At the PBEsol+DMFT at 600 K with a fixed double counting level, ordered Zr0.5Ti0.5Mn2 [R3m, No. 160] (double counting: fixed, bands: pbesol, kelvin: 600) shows a magnetic ions' share of the states at the poorer edge of the gap by DMFT, taken as 0 if there is no gap or a wide band sets it of 0.00 %.
At the PBEsol+DMFT at 600 K level, ζ-Mn2N [Pbcn] shows a magnetic ions' share of the states at the poorer edge of the gap by DMFT, taken as 0 if there is no gap or a wide band sets it of 0.00 % and a mean lasting moment of the Mn atoms by DMFT of 3.70 μB.
At the r2SCAN+DMFT at 600 K with a fixed double counting level, the molybdenum manganese carbide MoMn4C2 [Cmcm, No. 63] shows a magnetic ions' share of the states at the poorer edge of the gap by DMFT, taken as 0 if there is no gap or a wide band sets it of 0.00 %.
At the PBEsol+DMFT at 300 K level, Ba2CoGe2O7 [C2/c] (double counting: following, bands: pbesol, kelvin: 300) shows a magnetic ions' share of the states at the poorer edge of the gap by DMFT, taken as 0 if there is no gap or a wide band sets it of 2 %.
According to PBEsol+DMFT at 600 K with a fixed double counting, TiNiSi-type CoMnSi has a magnetic ions' share of the states at the poorer edge of the gap by DMFT, taken as 0 if there is no gap or a wide band sets it of 0.00 % and a mean lasting moment of the Mn atoms by DMFT of 2.94 μB.